crystal & space group & theory & result \\
\hline
KVTeO6 & P3 & DFT-r2SCAN & net magnetic moment 0.00 μB per formula unit \\
Li2AgAs & P63mc & DFT-r2SCAN & net magnetic moment 0.00 μB/formula unit \\